Formula, Space group, Functional, Result
Sc6SbAs3P2, C2/m, r2SCAN, shear modulus μ 57.9 GPa; Young's modulus E 143 GPa; Poisson's ratio ν 0.24; crystal density 4.53 g cm⁻³; hydrostatic bulk modulus 90.2 GPa; A^U 0.45
VP3, Imm2, r2SCAN, shear modulus μ 111 GPa; Young's modulus E 259 GPa; Poisson's ratio ν 0.17; crystal density 4.21 g cm⁻³; hydrostatic bulk modulus 127 GPa; A^U 0.53
ScFe4Sb12, Im-3, r2SCAN, shear modulus μ 52.2 GPa; Young's modulus E 127 GPa; Poisson's ratio ν 0.21; crystal density 7.48 g cm⁻³; hydrostatic bulk modulus 74.1 GPa; A^U 0.43
Ga8CoZr2, P4/mmm, r2SCAN, shear modulus μ 52.4 GPa; Young's modulus E 136 GPa; Poisson's ratio ν 0.30; crystal density 7.41 g cm⁻³; hydrostatic bulk modulus 112 GPa; A^U 0.07
rock-salt scandium monosulfide, -, r2SCAN, shear modulus μ 59 GPa; Young's modulus E 149 GPa
Ga12AgLa4, Im-3m, r2SCAN, shear modulus μ 45.6 GPa; Young's modulus E 113 GPa; Poisson's ratio ν 0.23; crystal density 6.94 g cm⁻³; hydrostatic bulk modulus 70.6 GPa; A^U 0.18
Pt2NiCo, P4/mmm, r2SCAN, shear modulus μ 105 GPa; Young's modulus E 272 GPa
Nb3Ti3Si2, R32, r2SCAN, shear modulus μ 65.0 GPa; Young's modulus E 172 GPa; Poisson's ratio ν 0.32; crystal density 6.19 g cm⁻³; hydrostatic bulk modulus 160 GPa; A^U 0.21
GeSb2Se4, R3m, r2SCAN+rVV10, shear modulus μ 23 GPa; Young's modulus E 57 GPa
triple perovskite barium cobalt tantalate, -, r2SCAN+U, shear modulus μ 79.5 GPa; Young's modulus E 203 GPa; Poisson's ratio ν 0.28; crystal density 7.87 g cm⁻³; hydrostatic bulk modulus 152 GPa; A^U 0.26
In2La2BaO7, P4_2/mnm, r2SCAN, shear modulus μ 56.2 GPa; Young's modulus E 148 GPa; Poisson's ratio ν 0.32; crystal density 6.85 g cm⁻³; hydrostatic bulk modulus 135 GPa; A^U 0.07
AgS2, Pa-3, r2SCAN, shear modulus μ 21.2 GPa; Young's modulus E 57.4 GPa; Poisson's ratio ν 0.35; crystal density 4.80 g cm⁻³; hydrostatic bulk modulus 64.9 GPa; A^U 0.00
Pd7P2Te, I4/mmm, r2SCAN, shear modulus μ 28.1 GPa; Young's modulus E 79.4 GPa; Poisson's ratio ν 0.41; crystal density 9.74 g cm⁻³; hydrostatic bulk modulus 152 GPa; A^U 1.4
SnAs4Se7, P-3m1, r2SCAN+rVV10, shear modulus μ 26.0 GPa; Young's modulus E 64.3 GPa; Poisson's ratio ν 0.24; crystal density 5.70 g cm⁻³; hydrostatic bulk modulus 36.8 GPa; A^U 1.4
GaHf3N, Cmcm, r2SCAN, shear modulus μ 104 GPa; Young's modulus E 260 GPa
AgCuLa2, Pmc2_1, r2SCAN, shear modulus μ 15.3 GPa; Young's modulus E 41.7 GPa; Poisson's ratio ν 0.37; crystal density 6.97 g cm⁻³; hydrostatic bulk modulus 51.7 GPa; A^U 0.57
ScCoAl3, Pnma, r2SCAN, shear modulus μ 57.7 GPa; Young's modulus E 147 GPa; Poisson's ratio ν 0.27; crystal density 3.81 g cm⁻³; hydrostatic bulk modulus 107 GPa; A^U 0.71
MnTi3P6O24, R3, r2SCAN+U, shear modulus μ 41.6 GPa; Young's modulus E 97.9 GPa; crystal density 2.87 g cm⁻³; hydrostatic bulk modulus 50.1 GPa
Al4IrSrSi2, P4/mmm, r2SCAN, shear modulus μ 59.9 GPa; Young's modulus E 150 GPa; Poisson's ratio ν 0.25; crystal density 4.98 g cm⁻³; hydrostatic bulk modulus 99.4 GPa; A^U 0.03
ordered WTe0.5Se1.5, P-6m2, r2SCAN+rVV10, shear modulus μ 36.8 GPa; Young's modulus E 88.4 GPa; Poisson's ratio ν 0.20; crystal density 9.29 g cm⁻³; hydrostatic bulk modulus 38.2 GPa; A^U 3.9
Zr4Ru5In, P4/mmm, r2SCAN, shear modulus μ 90.5 GPa; Young's modulus E 234 GPa; Poisson's ratio ν 0.29; crystal density 9.53 g cm⁻³; hydrostatic bulk modulus 189 GPa; A^U 0.25
SnInAu2, Pmmn, r2SCAN, shear modulus μ 23.0 GPa; Young's modulus E 63.6 GPa; Poisson's ratio ν 0.38; crystal density 11.6 g cm⁻³; hydrostatic bulk modulus 87.3 GPa; A^U 2.0
B2 InY, Pm-3m, r2SCAN, shear modulus μ 23.2 GPa; Young's modulus E 61.9 GPa; Poisson's ratio ν 0.33; crystal density 6.39 g cm⁻³; A^U 6.3
YGd3O6, R-3, r2SCAN, shear modulus μ 58.9 GPa; Young's modulus E 155 GPa; Poisson's ratio ν 0.32; crystal density 7.00 g cm⁻³; hydrostatic bulk modulus 142 GPa; A^U 0.22
Ga4Pt5Y2, Fmmm, r2SCAN, shear modulus μ 53.1 GPa; Young's modulus E 142 GPa; Poisson's ratio ν 0.33; crystal density 11.7 g cm⁻³; hydrostatic bulk modulus 141 GPa; A^U 0.33
Ni3Co, Pmma, r2SCAN, shear modulus μ 93 GPa; Young's modulus E 245 GPa
Al5Ag5La2, Pmmm, r2SCAN, shear modulus μ 51 GPa; Young's modulus E 130 GPa
VFeAl12, Amm2, r2SCAN, shear modulus μ 66.2 GPa; Young's modulus E 164 GPa; Poisson's ratio ν 0.24; crystal density 3.31 g cm⁻³; hydrostatic bulk modulus 105 GPa; A^U 0.23
FeDyC2, Amm2, r2SCAN, shear modulus μ 96.6 GPa; Young's modulus E 240 GPa; Poisson's ratio ν 0.24; crystal density 8.16 g cm⁻³; hydrostatic bulk modulus 145 GPa; A^U 0.47
mercury(I) sulfate, P2/c, r2SCAN+rVV10, shear modulus μ 16.2 GPa; Young's modulus E 43.8 GPa; Poisson's ratio ν 0.35; crystal density 7.20 g cm⁻³; hydrostatic bulk modulus 44.6 GPa; A^U 2.2
CsBaSb, P63/mmc, r2SCAN, shear modulus μ 15 GPa; Young's modulus E 38 GPa
WVMnO6, P-1, r2SCAN+U, shear modulus μ 64.0 GPa; Young's modulus E 164 GPa; Poisson's ratio ν 0.28; crystal density 6.33 g cm⁻³; hydrostatic bulk modulus 115 GPa; A^U 0.58